Calculated properties

Task: estimate the DFT-PBEsol result for Ta₃W₆NbMo₂ (#71) (remark: without LO-TO splitting).
Answer: ω_max(Γ) 260 cm^-1

Task: estimate the DFT-r2SCAN result for SrRh₂Sn₂ (#139).
Answer: spectral extent of optical hyperbolicity 0.00 eV and mean imaginary dielectric constant ε₂ due to interband transitions at wavelengths of 800 to 2500 nm 25

Q: What does HSE06+BSE give for KNaTe (#129)?
A: The optical transition energy (median) is 4.088 eV.

Q: What does DFT-r2SCAN give for MoPt2 (Cmcm)?
A: The wavelength of the dip in R(λ) is 650 nm and the reflectivity at the bottom of the spectral dip is 59 %.

Task: estimate the DFT-r2SCAN result for Mn₅Ga (#65) (+0.5% (001) biaxial strain) (remark: doubtful).
Answer: net magnetic moment μ 0.4 μ_B/atom

Task: estimate the DFT-r2SCAN result for bismuth oxide (#159) (-3.6% (0001) biaxial strain, out-of-plane dimension fixed).
Answer: energy relative to the unstrained structure 20.53 meV atom⁻¹ and average in-plane stress (tensile positive) -6.034 GPa

Q: What does DFT-r2SCAN give for Au₂AgGa (#123)?
A: The DOS at the Fermi level (SOC included) is 0.26 per eV per atom.

Q: What does DFT-r2SCAN give for Ca₅Au₂Zn (#140)?
A: The average volume of calcium atoms by Bader partitioning is 17.6 Å3, the average volume of gold atoms by Bader partitioning is 41.4 Å3 and the average volume of zinc atoms by Bader partitioning is 57.2 Å3.

Task: estimate the DFT-r2SCAN result for Ta2Cr3Cu (P63/mmc).
Answer: heat of formation 0.1 eV/atom

Q: What does DFT-r2SCAN give for LaCuPb (#194)?
A: The elastic tensor component C11 is 138 GPa, the elastic tensor component C12 is 51.3 GPa, the elastic tensor component C13 is 40.2 GPa, the elastic tensor component C33 is 80.6 GPa and the elastic tensor component C44 is 42.4 GPa.

Task: estimate the DFT-r2SCAN result for Sr2Au12Zn5 (R-3m).
Answer: mean atoms-in-molecules (AIM) charge on Sr 1.49 e, mean atoms-in-molecules (AIM) charge on Au -0.45 e and mean atoms-in-molecules (AIM) charge on Zn 0.49 e

Q: What does DFT-HSE06 give for Cs2AgBiF6 (Fm-3m)?
A: The calculated energy gap is 4.3 eV.